| Compound | Space group | Functional | Result |
|---|---|---|---|
| triclinic Ag$_{2}$Mg$_{2}$In$_{2}$TeSe$_{5}$ | P1 | HISS+SOC | unit cell volume 340.0 Å³; number of formula units Z 1 |
| monoclinic SnPtTe$_{4}$ | P2/m | rev-vdW-DF2 | unit cell volume (6 atoms) 167.5 Å³; volume per atom 27.92 Å³ |
| monoclinic ordered GaAs$_{0.5}$Sb$_{0.5}$ | P2$_{1}$ | DFT (r2SCAN) | unit cell volume (8 atoms) 168.2 Å³ |
| cubic NbN | Fm-3m | RPBE | volume of the unit cell (8 atoms) 88.09 Å³ |